formula & space group & method & result \\
\hline
Ni7PdSi8 & P-1 & r2SCAN meta-GGA & Ni 3d partial density of states at the Fermi level per eV per Ni atom 0.28; Pd 4d partial density of states at the Fermi level per eV per Pd atom 0.12; Si 3p partial density of states at the Fermi level per eV per Si atom 0.19 \\
Fe$_{4}$Hf$_{4}$Si$_{7}$ & I4/mmm, tetragonal & r2SCAN meta-GGA & Hf 5d partial density of states at the Fermi level per eV per Hf atom 0.46; Fe 3d partial density of states at the Fermi level per eV per Fe atom 0.59; Si 3p partial density of states at the Fermi level per eV per Si atom 0.088 \\
Cd$_{3}$Sc & P6$_{3}$/mmc, hexagonal & r2SCAN meta-GGA & Sc 3d partial density of states at the Fermi level per eV per Sc atom 1.49; Cd 4d partial density of states at the Fermi level per eV per Cd atom 0.012 \\
CoIn$_{2}$La & Cmcm, orthorhombic & r2SCAN meta-GGA & La 5d partial density of states at the Fermi level per eV per La atom 0.37; La 4f partial density of states at the Fermi level per eV per La atom 0.040; Co 3d partial density of states at the Fermi level per eV per Co atom 0.44; In 5s partial density of states at the Fermi level per eV per In atom 0.050; In 5p partial density of states at the Fermi level per eV per In atom 0.19 \\
As$_{3}$BiRh$_{4}$Sr$_{2}$ & P$\bar{4}$m2, tetragonal & r2SCAN meta-GGA & Sr 4d partial density of states at the Fermi level per eV per Sr atom 0.35; Rh 4d partial density of states at the Fermi level per eV per Rh atom 0.66; Bi 6s partial density of states at the Fermi level per eV per Bi atom 0.065; Bi 6p partial density of states at the Fermi level per eV per Bi atom 0.33; As 4s partial density of states at the Fermi level per eV per As atom 0.040; As 4p partial density of states at the Fermi level per eV per As atom 0.39 \\
ordered Sr$_{0.5}$Ca$_{0.5}$Ir & Amm2, orthorhombic & r2SCAN meta-GGA & Sr 4d partial density of states at the Fermi level per eV per Sr atom 0.24; Ca 3d partial density of states at the Fermi level per eV per Ca atom 0.16; Ir 5d partial density of states at the Fermi level per eV per Ir atom 0.46 \\
Mo$_{2}$N & Pbcn, orthorhombic & r2SCAN meta-GGA & Mo 4d partial density of states at the Fermi level per eV per Mo atom 0.85; N 2p partial density of states at the Fermi level per eV per N atom 0.099 \\
AgHg$_{2}$InSe$_{4}$ & I$\bar{4}$2m, tetragonal & r2SCAN+rVV10 & Ag 4d partial density of states at the Fermi level per eV per Ag atom 0.003; Hg 5d partial density of states at the Fermi level per eV per Hg atom 0.001; In 5s partial density of states at the Fermi level per eV per In atom 0.00; In 5p partial density of states at the Fermi level per eV per In atom 0.00; Se 4p partial density of states at the Fermi level per eV per Se atom 0.004 \\
Ba$_{4}$Mn$_{3}$O$_{12}$Y & R$\bar{3}$m, rhombohedral & r2SCAN+U & Ba 5d partial density of states at the Fermi level per eV per Ba atom 0.050; Y 4d partial density of states at the Fermi level per eV per Y atom 0.035; Mn 3d partial density of states at the Fermi level per eV per Mn atom 0.42; O 2p partial density of states at the Fermi level per eV per O atom 0.77 \\
CsBiCuTe3 & P21/m & r2SCAN+rVV10 & Bi 6s partial density of states at the Fermi level per eV per Bi atom 0.097; Bi 6p partial density of states at the Fermi level per eV per Bi atom 0.060; Cu 3d partial density of states at the Fermi level per eV per Cu atom 0.45; Te 5s partial density of states at the Fermi level per eV per Te atom 0.006; Te 5p partial density of states at the Fermi level per eV per Te atom 0.71 \\
AgAu$_{4}$Sn & C2/m, monoclinic & r2SCAN meta-GGA & Ag 4d partial density of states at the Fermi level per eV per Ag atom 0.060; Au 5d partial density of states at the Fermi level per eV per Au atom 0.081; Sn 5s partial density of states at the Fermi level per eV per Sn atom 0.13; Sn 5p partial density of states at the Fermi level per eV per Sn atom 0.48 \\
IrNiSe$_{4}$ & C2/m, monoclinic & r2SCAN+rVV10 & Ni 3d partial density of states at the Fermi level per eV per Ni atom 0.22; Ir 5d partial density of states at the Fermi level per eV per Ir atom 0.45; Se 4p partial density of states at the Fermi level per eV per Se atom 0.29 \\
trirutile CuO$_{6}$Ta$_{2}$ & - & r2SCAN meta-GGA & Cu 3d partial density of states at the Fermi level per eV per Cu atom 0.63; Ta 5d partial density of states at the Fermi level per eV per Ta atom 0.039; O 2p partial density of states at the Fermi level per eV per O atom 0.041 \\
LaPdSb & P6$_{3}$mc, hexagonal & r2SCAN+rVV10 & La 5d partial density of states at the Fermi level per eV per La atom 0.27; La 4f partial density of states at the Fermi level per eV per La atom 0.013; Pd 4d partial density of states at the Fermi level per eV per Pd atom 0.036; Sb 5s partial density of states at the Fermi level per eV per Sb atom 0.002; Sb 5p partial density of states at the Fermi level per eV per Sb atom 0.024 \\
Ba$_{2}$GaSn$_{3}$Zn$_{4}$ & P$\bar{4}$m2, tetragonal & r2SCAN meta-GGA & Ba 5d partial density of states at the Fermi level per eV per Ba atom 0.31; Zn 3d partial density of states at the Fermi level per eV per Zn atom 0.011; Ga 4s partial density of states at the Fermi level per eV per Ga atom 0.099; Ga 4p partial density of states at the Fermi level per eV per Ga atom 0.50; Sn 5s partial density of states at the Fermi level per eV per Sn atom 0.025; Sn 5p partial density of states at the Fermi level per eV per Sn atom 0.43 \\
B$_{4}$Fe & Immm, orthorhombic & r2SCAN meta-GGA & Fe 3d partial density of states at the Fermi level per eV per Fe atom 0.34; B 2p partial density of states at the Fermi level per eV per B atom 0.098 \\
Mg3NiAg2In3 & P-62m & r2SCAN meta-GGA & Ni 3d partial density of states at the Fermi level per eV per Ni atom 0.57; Ag 4d partial density of states at the Fermi level per eV per Ag atom 0.037; In 5s partial density of states at the Fermi level per eV per In atom 0.10; In 5p partial density of states at the Fermi level per eV per In atom 0.47 \\
AuPt$_{8}$ & Immm, orthorhombic & r2SCAN meta-GGA & Pt 5d partial density of states at the Fermi level per eV per Pt atom 1.59; Au 5d partial density of states at the Fermi level per eV per Au atom 0.42 \\
Cu$_{2}$HfPd$_{9}$ & P4/mmm, tetragonal & r2SCAN meta-GGA & Hf 5d partial density of states at the Fermi level per eV per Hf atom 0.34; Pd 4d partial density of states at the Fermi level per eV per Pd atom 0.87; Cu 3d partial density of states at the Fermi level per eV per Cu atom 0.17 \\
Bi$_{4}$Pd$_{5}$ & I4/m, tetragonal & r2SCAN meta-GGA & Pd 4d partial density of states at the Fermi level per eV per Pd atom 0.34; Bi 6s partial density of states at the Fermi level per eV per Bi atom 0.048; Bi 6p partial density of states at the Fermi level per eV per Bi atom 0.60 \\
LiTi2O4 & P2/m & r2SCAN+U & Ti 3d partial density of states at the Fermi level per eV per Ti atom 0.19; O 2p partial density of states at the Fermi level per eV per O atom 0.013 \\
Sc4Co2IrCu & R-3m & r2SCAN meta-GGA & Sc 3d partial density of states at the Fermi level per eV per Sc atom 0.56; Co 3d partial density of states at the Fermi level per eV per Co atom 0.35; Ir 5d partial density of states at the Fermi level per eV per Ir atom 0.14; Cu 3d partial density of states at the Fermi level per eV per Cu atom 0.21 \\
Ba$_{4}$Pd & P2/m, monoclinic & r2SCAN+rVV10 & Ba 5d partial density of states at the Fermi level per eV per Ba atom 0.48; Pd 4d partial density of states at the Fermi level per eV per Pd atom 0.032 \\
AlPdRhTi & I$\bar{4}$m2, tetragonal & r2SCAN meta-GGA & Ti 3d partial density of states at the Fermi level per eV per Ti atom 0.51; Rh 4d partial density of states at the Fermi level per eV per Rh atom 0.22; Pd 4d partial density of states at the Fermi level per eV per Pd atom 0.18; Al 3p partial density of states at the Fermi level per eV per Al atom 0.19 \\
Pd21Ge8 & I41/a & r2SCAN meta-GGA & Pd 4d partial density of states at the Fermi level per eV per Pd atom 0.20; Ge 4s partial density of states at the Fermi level per eV per Ge atom 0.053; Ge 4p partial density of states at the Fermi level per eV per Ge atom 0.32 \\
AuLa$_{6}$Ni$_{2}$ & Immm, orthorhombic & r2SCAN meta-GGA & La 5d partial density of states at the Fermi level per eV per La atom 0.87; La 4f partial density of states at the Fermi level per eV per La atom 0.091; Ni 3d partial density of states at the Fermi level per eV per Ni atom 0.25; Au 5d partial density of states at the Fermi level per eV per Au atom 0.069 \\
Ca$_{7}$Cu$_{3}$ & P6$_{3}$mc, hexagonal & r2SCAN meta-GGA & Ca 3d partial density of states at the Fermi level per eV per Ca atom 0.55; Cu 3d partial density of states at the Fermi level per eV per Cu atom 0.045 \\
B$_{2}$Li$_{4}$O$_{6}$Yb & Pnnm, orthorhombic & r2SCAN meta-GGA & Yb 5d partial density of states at the Fermi level per eV per Yb atom 0.003; Yb 4f partial density of states at the Fermi level per eV per Yb atom 1.49; B 2p partial density of states at the Fermi level per eV per B atom 0.002; O 2p partial density of states at the Fermi level per eV per O atom 0.002 \\
Ir$_{3}$Ru$_{3}$W$_{2}$ & Pm, monoclinic & r2SCAN meta-GGA & W 5d partial density of states at the Fermi level per eV per W atom 0.19; Ru 4d partial density of states at the Fermi level per eV per Ru atom 0.51; Ir 5d partial density of states at the Fermi level per eV per Ir atom 0.32 \\
Ba$_{3}$Cu$_{2}$Ga$_{2}$ & C2/m, monoclinic & r2SCAN meta-GGA & Ba 5d partial density of states at the Fermi level per eV per Ba atom 0.58; Cu 3d partial density of states at the Fermi level per eV per Cu atom 0.081; Ga 4s partial density of states at the Fermi level per eV per Ga atom 0.042; Ga 4p partial density of states at the Fermi level per eV per Ga atom 0.89 \\
Zr6CrAl2 & P-62m & r2SCAN meta-GGA & Zr 4d partial density of states at the Fermi level per eV per Zr atom 0.91; Cr 3d partial density of states at the Fermi level per eV per Cr atom 0.42; Al 3p partial density of states at the Fermi level per eV per Al atom 0.36 \\
Ge$_{2}$Mg$_{3}$PdSc$_{3}$ & P$\bar{6}$2m, hexagonal & r2SCAN meta-GGA & Sc 3d partial density of states at the Fermi level per eV per Sc atom 0.44; Pd 4d partial density of states at the Fermi level per eV per Pd atom 0.044; Ge 4s partial density of states at the Fermi level per eV per Ge atom 0.003; Ge 4p partial density of states at the Fermi level per eV per Ge atom 0.12 \\